{"formula": "Au3Ti", "sg": "Pm-3m", "xc": "DFT-r2SCAN", "volume [Å³/atom]": 17.5}
{"formula": "TiNbCu4", "sg": "Immm", "xc": "r2SCAN+D3(BJ)-ATM", "volume [Å³/atom]": 13.1}
{"formula": "Nb4Cu3Ba7O21", "sg": "R3", "xc": "DFT-r2SCAN", "volume [Å³/atom]": 13.4}
{"formula": "MgLi2SiS4", "sg": "Pmn21", "xc": "PBE0", "volume [Å³/atom]": 20.1}